According to r2SCAN+rVV10, the (110) surface of LiInI2 (space group I-42d) has a surface energy of 0.12 J/m2.

At the r2SCAN level, ThNiSn (space group F-43m) shows an isochoric specific heat at 298 K of 0.177 J/(g K).

According to r2SCAN, a neutral Na vacancy in Na2CuGaF7 (space group C2/c) (site 4e at 0 0.23 0.25, Na-rich) has a unrelaxed formation energy of 5.11 eV.

According to HSE06, Ga2ZrCl6 (space group P21/c) has a calculated least direct gap of 3.43 eV and a calculated band gap with spin-orbit coupling of 3.43 eV.

According to r2SCAN, Y$_{2}$Cu$_{5}$Zn$_{12}$ (space group R-3m, rhombohedral) has a wavelength (dip in reflectance) of 470 nm and a reflectance (dip in reflectance) of 43 %.

According to HSE06, CaMg$_{5}$As$_{4}$ (space group P-3m1, trigonal) has a calculated band gap of 1.67 eV.

According to r2SCAN, ordered FeSe$_{0.5}$S$_{1.5}$ (space group Pm, monoclinic) (remark: signs depend on the cell's orientation) has a piezoelectric stress coefficient (e11) of -0.09 C/m², a piezoelectric stress coefficient (e12) of -0.15 C/m², a piezoelectric stress coefficient (e13) of -0.05 C/m², a piezoelectric stress coefficient (e15) of 0.04 C/m², a piezoelectric stress coefficient (e24) of 0.05 C/m² and a piezoelectric stress coefficient (e26) of -0.05 C/m².

At the PET-MAD-S 1.6 (machine-learned potential) level, WIr$_{8}$ (space group I4/mmm, tetragonal) (remark: without LO-TO splitting) shows a top optical phonon of 187 cm-1.

At the r2SCAN level, Y7B10 (space group Immm) (no spin) shows a density of 4.74 g/cm³, a cohesive energy of 5.84 eV/atom and a states at Fermi level of 0.459 per eV per atom.

At the HSE06 level, a Ga vacancy defect (VGa) in chalcopyrite AgGaS$_{2}$ (remark: further charges may be stable) shows a transition level above valence band (-2/-3) of 1.33 eV and a transition level below conduction band (-2/-3) of 0.95 eV.

At the r2SCAN level, ordered CaAu$_{2}$Ga$_{0.5}$Al$_{1.5}$ (space group P-4m2, tetragonal) shows a bulk modulus of 88 GPa.

According to r2SCAN with HSE06 band edges, antisite Si on the Be sublattice (SiBe) in BeSiAsP (space group Cc, monoclinic) (remark: further charges may be stable) has a transition level above valence band (+2/+1) of 1.36 eV, a transition level below conduction band (+2/+1) of 0.35 eV, a transition level above valence band (+1/0) of 1.67 eV and a transition level below conduction band (+1/0) of 0.04 eV.

According to HSE06, FrCoTaO$_{2}$F$_{4}$ (space group C2, monoclinic) has a calculated band gap of 4.45 eV.

At the HSE06 level, Cs2OsF6 (space group I4/mmm) shows a calculated band gap of 2.35 eV.

According to r2SCAN+rVV10, LiTlPuCl$_{6}$ (space group P-31c, trigonal) has a volume of 29.2 Å³/atom.

At the r2SCAN level, RaSrInSbO6 (space group F-43m) shows an energy above hull of 32 meV/atom, a cohesive energy of 4.86 eV/atom, a density of 7.58 g/cm³ and a formation energy with spin-orbit coupling of -2.333 eV/atom.

According to r2SCAN, Ca$_{2}$TiO$_{4}$ (space group I4/mmm, tetragonal) has an electron Frohlich coupling of 2.92, an electron polaron binding of 206 meV, a hole Frohlich coupling of 3.97, a hole polaron binding of 294 meV and a mean longitudinal polar phonon of 69 meV.

At the HLE16 level, Ag2MgSiS3Se (space group Cm) shows a mean electron mass of 0.36 m_e.

At the MACE-MPA-0 (machine-learned potential) level, Y$_{3}$ScRu$_{6}$Ni$_{2}$ (space group R3m, rhombohedral) shows an energy of formation of -0.35 eV/atom.

At the r2SCAN+rVV10 level, CsGeI$_{2}$Br (space group Cm, monoclinic) shows an electrons per atom (filled shells, Cs 5p) of 6.0, a band centre from the valence band top (filled shells, Cs 5p) of -8.79 eV, an electrons per atom (filled shells, Ge 4s) of 1.9, a band centre from the valence band top (filled shells, Ge 4s) of -7.37 eV, an electrons per atom (filled shells, Ge 4p) of 1.9 and an electrons per atom (filled shells, I 5p) of 5.3.

At the r2SCAN level, Zn$_{5}$NiO$_{6}$ (space group C2/m, monoclinic) (shear strain of +3% between the [100] and [010] directions) shows a lowest optical phonon at the zone centre (negative if imaginary) of 135.5 cm⁻¹.

According to r2SCAN, Co$_{3}$Al$_{4}$ (space group R-3m, rhombohedral) has a colour CIELAB (L*) of 74, a colour CIELAB (a*) of -4, a colour CIELAB (b*) of 2 and a colour CIELAB (C*) of 5.

According to r2SCAN, ThCuAs$_{2}$ (space group P4/nmm, tetragonal) has a density of 9.15 g/cm³, an energy above competing phases of 37 meV/atom, a cohesive energy of 4.80 eV/atom and a states at Fermi level of 0.27 per eV per atom.

At the r2SCAN+rVV10 level, cubic CsBr(110) on orthorhombic BaCeO$_{3}$(001) shows a work of separation of 0.709 J/m², a shortest distance across of 3.07 Å and an interface dipole of -0.699 eV.